First-principles data

formula; symmetry; functional; result
Ca2Pd4BiSb3; P-4m2, No. 115; r²SCAN; "unscreened plasma energy of free electrons 4.07 eV; least unscreened plasma energy over polarisations 3.76 eV; lowest plasmon 13.03 eV; plasmonic quality −ε1/ε2 at 633 nm 1.0; sunlight absorbed by an opaque piece 39 %; daylight through a 10 nm film 55 %"
Ni2PdGa; P4/mmm, No. 123; r²SCAN; "unscreened plasma energy of free electrons 4.34 eV; least unscreened plasma energy over polarisations 4.06 eV; lowest plasmon 15.75 eV; plasmonic quality −ε1/ε2 at 633 nm 0.49; sunlight absorbed by an opaque piece 34 %; daylight through a 10 nm film 18 %"
Pd6Al2P; P-62m, No. 189; r²SCAN; "unscreened plasma energy of free electrons 4.40 eV; least unscreened plasma energy over polarisations 3.84 eV; lowest plasmon 16.04 eV; sunlight absorbed by an opaque piece 43 %; daylight through a 10 nm film 18 %; width of hyperbolic range 0.00 eV"
Ca2PtZn2; C2/m, No. 12; r²SCAN; "unscreened plasma energy of free electrons 3.61 eV; least unscreened plasma energy over polarisations 3.06 eV; lowest plasmon 11.30 eV; plasmonic quality −ε1/ε2 at 633 nm 0.38; sunlight absorbed by an opaque piece 37 %; daylight through a 10 nm film 34 %"
La2Ni3RhSb4; P-4m2; r²SCAN; "unscreened plasma energy of free electrons 3.48 eV; least unscreened plasma energy over polarisations 2.73 eV; lowest plasmon 14.92 eV; sunlight absorbed by an opaque piece 46 %; daylight through a 10 nm film 30 %; width of hyperbolic range 0.00 eV"
BaHfPt; P4/nmm, No. 129; r²SCAN; "unscreened plasma energy of free electrons 3.54 eV; least unscreened plasma energy over polarisations 3.18 eV; lowest plasmon 6.12 eV; plasmonic quality −ε1/ε2 at 633 nm 0.01; sunlight absorbed by an opaque piece 53 %; daylight through a 10 nm film 38 %"
Y3Pd4Zn4; Immm; r²SCAN; "unscreened plasma energy of free electrons 3.93 eV; least unscreened plasma energy over polarisations 3.38 eV; lowest plasmon 12.41 eV; plasmonic quality −ε1/ε2 at 633 nm 0.77; sunlight absorbed by an opaque piece 33 %; daylight through a 10 nm film 33 %"
Sr3Au4P2; C2/m, No. 12; r²SCAN; "unscreened plasma energy of free electrons 3.73 eV; least unscreened plasma energy over polarisations 0.66 eV; lowest plasmon 12.46 eV; sunlight absorbed by an opaque piece 57 %; daylight through a 10 nm film 27 %; width of hyperbolic range 0.89 eV"
CrFe4Ir; F-43m, No. 216; r²SCAN; "unscreened plasma energy of free electrons 3.84 eV; lowest plasmon 9.27 eV; plasmonic quality −ε1/ε2 at 633 nm 0.13; sunlight absorbed by an opaque piece 39 %; daylight through a 10 nm film 20 %; mean interband ε2 from 800 to 2500 nm 45"
Y6Mg23Zn; Fm-3m, No. 225; r²SCAN; "unscreened plasma energy of free electrons 2.64 eV; lowest plasmon 11.31 eV; plasmonic quality −ε1/ε2 at 633 nm 0.55; sunlight absorbed by an opaque piece 30 %; daylight through a 10 nm film 23 %; mean interband ε2 from 800 to 2500 nm 52"
LaScIr; Pnma, No. 62; r²SCAN; "unscreened plasma energy of free electrons 2.82 eV; least unscreened plasma energy over polarisations 2.56 eV; lowest plasmon 11.49 eV; sunlight absorbed by an opaque piece 46 %; daylight through a 10 nm film 31 %; width of hyperbolic range 0.00 eV"
CaSnAs; P4/nmm; r2SCAN+rVV10; "unscreened plasma energy of free electrons 4.37 eV; least unscreened plasma energy over polarisations 1.97 eV; lowest plasmon 14.09 eV; sunlight absorbed by an opaque piece 53 %; width of hyperbolic range 0.40 eV"
Y4Pd12Cu; Im-3m, No. 229; r²SCAN; "unscreened plasma energy of free electrons 3.71 eV; lowest plasmon 9.09 eV; sunlight absorbed by an opaque piece 48 %; daylight through a 10 nm film 16 %; mean interband ε2 from 800 to 2500 nm 13"
Ba2CaIn3Sn4; P-4m2, No. 115; r²SCAN; "unscreened plasma energy of free electrons 3.69 eV; least unscreened plasma energy over polarisations 3.43 eV; lowest plasmon 10.75 eV; plasmonic quality −ε1/ε2 at 633 nm 0.15; sunlight absorbed by an opaque piece 42 %; daylight through a 10 nm film 26 %"
Sc2MgRuC; P4/mmm, No. 123; r²SCAN; "unscreened plasma energy of free electrons 2.97 eV; least unscreened plasma energy over polarisations 2.81 eV; lowest plasmon 15.52 eV; plasmonic quality −ε1/ε2 at 633 nm 0.03; sunlight absorbed by an opaque piece 48 %; daylight through a 10 nm film 26 %"
Nb3SiC; Cmcm, No. 63; r²SCAN; "unscreened plasma energy of free electrons 3.63 eV; least unscreened plasma energy over polarisations 2.83 eV; lowest plasmon 20.38 eV; sunlight absorbed by an opaque piece 42 %; daylight through a 10 nm film 21 %; width of hyperbolic range 0.00 eV"